Q: What does r2SCAN+rVV10 give for cesium lead fluoride (110) [Pm-3m] covered by Si2CN4(100) [Aea2]?
A: The work of separation is 1.31 J/m², the closest atomic contact across the interface is 1.62 angstrom and the interface dipole potential is 1.78 eV.

Q: What does r2SCAN+rVV10 give for germanium telluride (11-20) [R3m] covered by lanthanum hafnate (110) [Fd-3m]?
A: The work of separation is 0.53 J/m², the closest atomic contact across the interface is 1.85 angstrom and the interface dipole potential is -1.31 eV.

Task: estimate the r2SCAN+rVV10 result for Fm-3m Rh(100) on C2/m CuAl(001).
Answer: work of separation 4.73 J/m², closest atomic contact across the interface 2.34 angstrom and work function of the film minus that of the substrate 0.70 eV

Q: What does r2SCAN+rVV10 give for zinc oxide (0001)A [P6_3mc] covered by tungsten diselenide (0001) [P6_3/mmc]?
A: The work of separation is 0.58 J/m², the closest atomic contact across the interface is 2.75 angstrom and the interface dipole potential is -0.66 eV.

Q: What does r2SCAN+rVV10 give for Gd3BiO3(100) [C2/m] covered by AlInP2(100) [P-4m2] [zincblende (110)]?
A: The work of separation is 1.54 J/m², the closest atomic contact across the interface is 1.81 angstrom and the interface dipole potential is 1.64 eV.

Task: estimate the r2SCAN+rVV10 result for I4mm BaSrTi2O6(100) [perovskite (110)] on Cc Cu2SnS3(010).
Answer: work of separation 0.863 J/m² and closest atomic contact across the interface 1.92 angstrom

Task: estimate the r2SCAN+rVV10 result for calcium oxide (100) [Fm-3m] covered by scandium trialuminide (110) [Pm-3m] (remark: this method failed a lab check: work of separation).
Answer: work of separation 0.94 J/m²

Task: estimate the r2SCAN+rVV10 result for cadmium selenide (110) [F-43m] covered by barium hexafluorostannate (01-12) [R-3].
Answer: work of separation 0.365 J/m², closest atomic contact across the interface 2.18 angstrom and interface dipole potential 0.380 eV